- triclinic NaAlSnTe3Se (space group #1): r2SCAN unit cell volume 248.8 Å³, number of atoms in the cell 7, volume per atom 35.54 Å³
- rhombohedral CdSnI6 (space group #146): r²SCAN+rVV10 unit cell volume (hexagonal axes, Z = 3) 928.1 Å³
- hexagonal MnNi6Hg (space group #187): PET-OMat-S (machine-learned potential) unit cell volume 98.70 Å³, number of atoms in the cell 8, volume per atom 12.34 Å³
- tetragonal BaMg2Ge2 (space group #139): r2SCAN unit cell volume 247.2 Å³, number of atoms in the cell 10, volume per atom 24.72 Å³
- orthorhombic Cr4FeCoAl6 (space group #38): PET-OMat-S (machine-learned potential) (remark: not the ground state) unit cell volume (24 atoms) 314.5 Å³
- hcp copper (space group #194): EAM (force field) unit cell volume 23.95 Å³, number of atoms in the cell 2
- monoclinic KLaRhO3 (space group #12): r2SCAN unit cell volume (24 atoms) 383.0 Å³
- orthorhombic Al4N2AsSb (space group #25): HSE06 unit cell volume 131.4 Å³, number of formula units Z 1
- monoclinic Cu2CdGeSe3Te (space group #8): HSE06 unit cell volume (16 atoms) 395.3 Å³
- trigonal InAl2P3 (space group #156): PBEsol+D3 unit cell volume (Z = 1) 131.9 Å³
- orthorhombic VGe2 (vanadium digermanide) (space group #69): PBEsol unit cell volume (Z = 4) 172.1 Å³, volume per atom 14.34 Å³
- hexagonal Zr2S (space group #194): r2SCAN unit cell volume 122.6 Å³, number of formula units Z 2
- cubic K2HfWO6 (space group #225): r2SCAN unit cell volume 517.0 Å³, number of atoms in the cell 40
- orthorhombic In3SbTe2 (IST) (space group #71): PET-OMAD-S (machine-learned potential) unit cell volume (12 atoms) 340.6 Å³
- Sc5Bi4Te (space group I4/mmm): SevenNet-0 (machine-learned potential) unit cell volume 542.3 Å³, number of formula units Z 2
- tetragonal Sr3Si4 (space group #136): r2SCAN unit cell volume (28 atoms) 759.6 Å³